Simulation summary

B1WC run on AuBa2N (space group R-3m) finished: cell volume (hexagonal axes, Z = 3) = 323.9 Å³, volume per atom = 26.99 Å³
r²SCAN run on barium copper sulfur fluoride (space group P4/nmm) finished: cell volume (Z = 2) = 151.9 Å³, volume per atom = 18.99 Å³
r2SCAN+rVV10 run on Pd2Te3 (space group R-3m) finished: cell volume (hexagonal axes, 15 atoms) = 346.9 Å³, volume per atom = 23.13 Å³
PBEsol run on chalcopyrite copper gallium telluride finished: cell volume = 429.6 Å³, number of atoms in the cell = 16, volume per atom = 26.85 Å³
r²SCAN run on N2Zr3 (space group R-3c) finished: cell volume (hexagonal axes) = 434.3 Å³, number of atoms in the cell = 30
PBEsol run on FeGe2 (space group I4/mcm) finished: cell volume = 164.9 Å³, number of formula units Z = 4
HSE06 run on GeLiNaO4Sr (space group I-4) finished: cell volume = 202.4 Å³, number of formula units Z = 2
r²SCAN run on Y2(CO3)2(SO4) (space group C2/c) finished: cell volume (60 atoms) = 716.4 Å³
PBE run on IrLi2S3 (space group C2/m) (remark: doubtful: it relaxed to a cell whose proportions differ from the given one's by over 8%) finished: cell volume (Z = 4) = 535.9 Å³
r2SCAN+D3(BJ) run on ReVS3Te (space group P3m1) finished: cell volume (Z = 1) = 118.1 Å³
rev-vdW-DF2 run on HfSeTe (space group P3m1) finished: cell volume = 83.57 Å³, number of atoms in the cell = 3, volume per atom = 27.86 Å³
r²SCAN run on Ba2Ag3Ge5 (space group P42/mcm) finished: cell volume = 462.4 Å³, number of atoms in the cell = 20, volume per atom = 23.12 Å³
r²SCAN run on Y5Al3C4 (space group P4/mbm) finished: cell volume (24 atoms) = 417.8 Å³, volume per atom = 17.41 Å³
r2SCAN+SOC run on HfN6Nb2Zr3 (space group P-6m2) finished: cell volume = 137.6 Å³, number of atoms in the cell = 12
r2SCAN+SOC run on Ag2BaIn2Mg (space group P-3m1) finished: cell volume = 159.5 Å³, number of formula units Z = 1
PBEsol run on TaAl4 (space group I4/m) finished: cell volume = 159.8 Å³, number of formula units Z = 2
HSE06+D3 run on BrCN (space group R3m) finished: cell volume (hexagonal axes) = 215.1 Å³, number of formula units Z = 3
r²SCAN run on NbRu6Ta3 (space group Amm2) finished: cell volume = 312.4 Å³, number of atoms in the cell = 20
SevenNet-l3i5 (machine-learned potential) run on Mg3O7Zn4 (space group R3m) finished: cell volume (hexagonal axes, 42 atoms) = 518.3 Å³
PBEsol run on Cd3Se2Te3Zn2 (space group Imm2) finished: cell volume (20 atoms) = 581.3 Å³
rVV10 run on Ge2SbSe3 (space group P21/m) finished: cell volume = 328.2 Å³, number of formula units Z = 2, volume per atom = 27.35 Å³
r2SCAN+rVV10 run on NaNbO6Rh2 (space group Pnma) finished: cell volume = 898.4 Å³, number of formula units Z = 8, volume per atom = 11.23 Å³
PBE run on Ga4SiSe4 (space group I-4) finished: cell volume (Z = 2) = 453.2 Å³
SevenNet-l3i5 (machine-learned potential) run on Co2NiPtSi4 (space group Pm) finished: cell volume = 102.2 Å³, number of atoms in the cell = 8